Calculated properties

## SrCaCuSi3 (Fmmm)
DFT-r2SCAN results
unscreened free-electron (Drude) plasma energy: 1.99 eV
unscreened plasma energy (minimum over polarisation directions): 1.48 eV
lowest plasmon energy: 13.61 eV
fraction of incident sunlight absorbed by an opaque specimen: 60 %
luminous transmittance of a 10 nm thick film: 31 %
hyperbolic spectral bandwidth Δ(ħω): 0.00 eV

## Zr2MnGe2 (P4/mbm, #127)
DFT-r2SCAN results
unscreened free-electron (Drude) plasma energy: 2.75 eV
unscreened plasma energy (minimum over polarisation directions): 2.53 eV
lowest plasmon energy: 17.73 eV
fraction of incident sunlight absorbed by an opaque specimen: 49 %
luminous transmittance of a 10 nm thick film: 28 %
hyperbolic spectral bandwidth Δ(ħω): 0.00 eV

## Sr2Pd3Sn (R-3m, #166)
DFT-r2SCAN results
unscreened free-electron (Drude) plasma energy: 3.92 eV
unscreened plasma energy (minimum over polarisation directions): 3.30 eV
lowest plasmon energy: 10.69 eV
quasi-static Q_LSPR (−ε_1/ε_2) at 633 nm: 0.57
fraction of incident sunlight absorbed by an opaque specimen: 40 %
luminous transmittance of a 10 nm thick film: 39 %

## YRhPt2 (P4/mmm, #123)
DFT-r2SCAN results
unscreened free-electron (Drude) plasma energy: 5.59 eV
unscreened plasma energy (minimum over polarisation directions): 5.49 eV
lowest plasmon energy: 13.01 eV
quasi-static Q_LSPR (−ε_1/ε_2) at 633 nm: 0.23
fraction of incident sunlight absorbed by an opaque specimen: 40 %
luminous transmittance of a 10 nm thick film: 26 %

## Ca2Ag3GaSn4 (P-4m2, #115)
DFT-r2SCAN results
unscreened free-electron (Drude) plasma energy: 4.67 eV
unscreened plasma energy (minimum over polarisation directions): 1.53 eV
lowest plasmon energy: 12.21 eV
fraction of incident sunlight absorbed by an opaque specimen: 40 %
luminous transmittance of a 10 nm thick film: 21 %
hyperbolic spectral bandwidth Δ(ħω): 0.44 eV

## KSrPd4 (F-43m, #216)
DFT-r2SCAN results
unscreened free-electron (Drude) plasma energy: 3.64 eV
lowest plasmon energy: 8.51 eV
quasi-static Q_LSPR (−ε_1/ε_2) at 633 nm: 0.29
fraction of incident sunlight absorbed by an opaque specimen: 46 %
luminous transmittance of a 10 nm thick film: 29 %
absorptive part ε_2 of the interband dielectric function averaged from 800 to 2500 nm: 18

## Ca3Zn8Al3 (Immm, #71)
DFT-r2SCAN results
unscreened free-electron (Drude) plasma energy: 4.49 eV
unscreened plasma energy (minimum over polarisation directions): 3.70 eV
lowest plasmon energy: 13.02 eV
quasi-static Q_LSPR (−ε_1/ε_2) at 633 nm: 0.56
fraction of incident sunlight absorbed by an opaque specimen: 29 %
luminous transmittance of a 10 nm thick film: 19 %

## Y5In2Si (Pbam, #55)
DFT-r2SCAN results
unscreened free-electron (Drude) plasma energy: 1.82 eV
unscreened plasma energy (minimum over polarisation directions): 1.51 eV
lowest plasmon energy: 13.07 eV
quasi-static Q_LSPR (−ε_1/ε_2) at 633 nm: 0.14
fraction of incident sunlight absorbed by an opaque specimen: 47 %
luminous transmittance of a 10 nm thick film: 35 %

## BiMo2S2 (P21/m)
DFT-r2SCAN results
unscreened free-electron (Drude) plasma energy: 2.67 eV
unscreened plasma energy (minimum over polarisation directions): 1.25 eV
lowest plasmon energy: 20.67 eV
fraction of incident sunlight absorbed by an opaque specimen: 57 %
luminous transmittance of a 10 nm thick film: 28 %
hyperbolic spectral bandwidth Δ(ħω): 0.31 eV

## Y2Ir4CuGe3 (P-4m2, #115)
DFT-r2SCAN results
unscreened free-electron (Drude) plasma energy: 3.52 eV
unscreened plasma energy (minimum over polarisation directions): 2.46 eV
lowest plasmon energy: 18.65 eV
quasi-static Q_LSPR (−ε_1/ε_2) at 633 nm: 0.13
fraction of incident sunlight absorbed by an opaque specimen: 45 %
luminous transmittance of a 10 nm thick film: 25 %

## BaCa3Pd8 (P3m1)
DFT-r2SCAN results
unscreened free-electron (Drude) plasma energy: 2.44 eV
unscreened plasma energy (minimum over polarisation directions): 1.94 eV
lowest plasmon energy: 8.42 eV
fraction of incident sunlight absorbed by an opaque specimen: 45 %
luminous transmittance of a 10 nm thick film: 25 %
hyperbolic spectral bandwidth Δ(ħω): 0.00 eV

## Zr12PtIn3 (P4/mmm, #123)
DFT-r2SCAN results
unscreened free-electron (Drude) plasma energy: 2.72 eV
unscreened plasma energy (minimum over polarisation directions): 2.31 eV
lowest plasmon energy: 15.89 eV
quasi-static Q_LSPR (−ε_1/ε_2) at 633 nm: 0.35
fraction of incident sunlight absorbed by an opaque specimen: 37 %
luminous transmittance of a 10 nm thick film: 24 %

## Ta2Nb5Au (I4/mmm, #139)
DFT-r2SCAN results
unscreened free-electron (Drude) plasma energy: 5.49 eV
unscreened plasma energy (minimum over polarisation directions): 5.37 eV
lowest plasmon energy: 13.53 eV
quasi-static Q_LSPR (−ε_1/ε_2) at 633 nm: 0.41
fraction of incident sunlight absorbed by an opaque specimen: 31 %
luminous transmittance of a 10 nm thick film: 20 %

## Nb6RhAl (Pm-3, #200)
DFT-r2SCAN results
unscreened free-electron (Drude) plasma energy: 3.12 eV
lowest plasmon energy: 20.18 eV
quasi-static Q_LSPR (−ε_1/ε_2) at 633 nm: 0.35
fraction of incident sunlight absorbed by an opaque specimen: 32 %
luminous transmittance of a 10 nm thick film: 14 %
absorptive part ε_2 of the interband dielectric function averaged from 800 to 2500 nm: 72

## YNi4Au3O12 (Im-3, #204)
r2SCAN+U results
unscreened free-electron (Drude) plasma energy: 2.52 eV
fraction of incident sunlight absorbed by an opaque specimen: 69 %
luminous transmittance of a 10 nm thick film: 73 %
absorptive part ε_2 of the interband dielectric function averaged from 800 to 2500 nm: 10

## Mn2FeRu (F-43m, #216)
DFT-r2SCAN results
unscreened free-electron (Drude) plasma energy: 2.49 eV
lowest plasmon energy: 14.02 eV
fraction of incident sunlight absorbed by an opaque specimen: 38 %
luminous transmittance of a 10 nm thick film: 16 %
absorptive part ε_2 of the interband dielectric function averaged from 800 to 2500 nm: 57

## LaCu4Sb3 (P4/mmm, #123)
DFT-r2SCAN results
unscreened free-electron (Drude) plasma energy: 2.95 eV
unscreened plasma energy (minimum over polarisation directions): 2.86 eV
lowest plasmon energy: 13.76 eV
fraction of incident sunlight absorbed by an opaque specimen: 45 %
luminous transmittance of a 10 nm thick film: 20 %
hyperbolic spectral bandwidth Δ(ħω): 0.00 eV

## Ca2Pd3Ga2 (C2/m)
DFT-r2SCAN results
unscreened free-electron (Drude) plasma energy: 4.35 eV
unscreened plasma energy (minimum over polarisation directions): 3.22 eV
lowest plasmon energy: 11.27 eV
quasi-static Q_LSPR (−ε_1/ε_2) at 633 nm: 0.52
fraction of incident sunlight absorbed by an opaque specimen: 39 %
luminous transmittance of a 10 nm thick film: 40 %

## CaPdIn2 (Cmcm)
DFT-r2SCAN results
unscreened free-electron (Drude) plasma energy: 4.86 eV
unscreened plasma energy (minimum over polarisation directions): 4.16 eV
lowest plasmon energy: 11.78 eV
quasi-static Q_LSPR (−ε_1/ε_2) at 633 nm: 0.23
fraction of incident sunlight absorbed by an opaque specimen: 39 %
luminous transmittance of a 10 nm thick film: 28 %

## Ba3Ag2Sn2 (C2/m)
DFT-r2SCAN results
unscreened free-electron (Drude) plasma energy: 2.34 eV
unscreened plasma energy (minimum over polarisation directions): 1.22 eV
lowest plasmon energy: 9.67 eV
fraction of incident sunlight absorbed by an opaque specimen: 56 %
luminous transmittance of a 10 nm thick film: 33 %
hyperbolic spectral bandwidth Δ(ħω): 0.16 eV

## ordered Zr0.5Ti0.5Co (P4/mmm, #123)
DFT-r2SCAN results
unscreened free-electron (Drude) plasma energy: 4.57 eV
unscreened plasma energy (minimum over polarisation directions): 4.17 eV
lowest plasmon energy: 15.27 eV
fraction of incident sunlight absorbed by an opaque specimen: 47 %
luminous transmittance of a 10 nm thick film: 22 %
hyperbolic spectral bandwidth Δ(ħω): 0.00 eV

## BaPtGe2Si (I4mm, #107)
DFT-r2SCAN results
unscreened free-electron (Drude) plasma energy: 4.90 eV
unscreened plasma energy (minimum over polarisation directions): 4.31 eV
lowest plasmon energy: 12.97 eV
fraction of incident sunlight absorbed by an opaque specimen: 44 %
luminous transmittance of a 10 nm thick film: 30 %
hyperbolic spectral bandwidth Δ(ħω): 0.00 eV

## Mg2ZrTa3N6 (C2/m, #12)
DFT-r2SCAN results
unscreened free-electron (Drude) plasma energy: 4.10 eV
unscreened plasma energy (minimum over polarisation directions): 2.90 eV
lowest plasmon energy: 22.43 eV
quasi-static Q_LSPR (−ε_1/ε_2) at 633 nm: 0.27
fraction of incident sunlight absorbed by an opaque specimen: 46 %

## YAu2Sn (Fm-3m, #225)
DFT-r2SCAN results
unscreened free-electron (Drude) plasma energy: 6.72 eV
lowest plasmon energy: 12.57 eV
quasi-static Q_LSPR (−ε_1/ε_2) at 633 nm: 1.2
fraction of incident sunlight absorbed by an opaque specimen: 29 %
luminous transmittance of a 10 nm thick film: 30 %
absorptive part ε_2 of the interband dielectric function averaged from 800 to 2500 nm: 35